r²SCAN gives CsCl-type PdCa in Pm-3m a calculated band-gap energy of 0.00 eV.